Computed values

When Cd₃MgCl₈ (#164) is calculated with r2SCAN+rVV10, the cell volume V is 288.7 Å³ and the number of formula units Z is 1.

We ran r²SCAN on Sr4Ni3PdIn4 (Pm) and found that its cell volume V (12 atoms) is 284.4 Å³ and its volume per atom is 23.70 Å³.

We ran MACE-MPA-0 (machine-learned potential) on SnCu (#191) and found that its volume of the conventional unit cell (Z = 3) is 119.2 Å³.

We ran LDA on 1T-tin diselenide (#164) and found that its unit cell volume is 75.70 Å³ and its number of atoms in the cell is 3.

When Ga₈CuLu₂ (#123) is calculated with r²SCAN, the unit cell volume is 193.2 Å³ and the number of atoms in the cell is 11.

We ran LC-ωPBE+SOC on Pb₄MgTe₃SSe (#8) and found that its unit cell volume (20 atoms) is 617.2 Å³.

We ran GFN1-xTB (tight binding) on copper (#225) and found that its unit cell volume is 55.90 Å³ and its number of atoms in the cell is 4.

We ran LDA on Mg₄SSe₂Te (#115) and found that its cell volume is 207.5 Å³ and its number of formula units Z is 1.

We ran r2SCAN+D3(BJ) on TaSnTiS₆ (#146) and found that its volume of the unit cell (hexagonal axes) is 571.2 Å³ and its number of atoms in the cell is 27.

We ran r²SCAN on CuTaB₂O₆ (#148) and found that its unit-cell volume (hexagonal axes) is 298.5 Å³ and its number of atoms in the cell is 30.

We ran GGA-PBEsol on GaIn₃AsSb₃ (#6) and found that its unit cell volume (8 atoms) is 251.1 Å³ and its volume per atom is 31.38 Å³.

When PdPt₂Fe₃ (#123) is calculated with r²SCAN, the unit cell volume (Z = 1) is 83.09 Å³.

We ran MS1 on Ca2PdZnP2 (P-6m2) and found that its volume of the unit cell (6 atoms) is 122.7 Å³.

We ran GGA-PBE on bismuth phosphate (#152) and found that its unit cell volume is 245.3 Å³, its number of atoms in the cell is 18 and its volume per atom is 13.63 Å³.

We ran r²SCAN on GaCu₃Zr₂ (#69) and found that its conventional cell volume is 758.4 Å³ and its number of formula units Z is 8.

We ran r2SCAN+rVV10 on Ga₃Se (#166) and found that its conventional cell volume (hexagonal axes, 12 atoms) is 235.1 Å³.

When C15 Ir₂Nd is calculated with r2SCAN+D3, the volume of the conventional unit cell is 441.8 Å³ and the number of formula units Z is 8.

We ran r2SCAN+rVV10 on CdS (P63/mmc) and found that its conventional cell volume (Z = 14) is 562.0 Å³.

When magnesium arsenide (#224) is calculated with MACE-MPA-0 (machine-learned potential), the unit cell volume (Z = 2) is 244.5 Å³.

When NaZn2Ge2 (I4/mmm) is calculated with LDA, the conventional cell volume is 178.7 Å³ and the number of atoms in the cell is 10.

When zirconium disulfide (#166) is calculated with rVV10, the unit cell volume (hexagonal axes, Z = 3) is 212.5 Å³.

We ran SevenNet-0 (machine-learned potential) on K2NiF4-type HfSr₂O₄ and found that its volume of the unit cell is 217.7 Å³ and its number of atoms in the cell is 14.

When NbCdF₆ (#225) is calculated with PET-MAD-S 1.6 (machine-learned potential), the unit-cell volume is 594.0 Å³ and the number of atoms in the cell is 32.

We ran r²SCAN on Cr₇Pb₈SiO₃₂ (#1) and found that its conventional cell volume is 705.1 Å³ and its number of formula units Z is 1.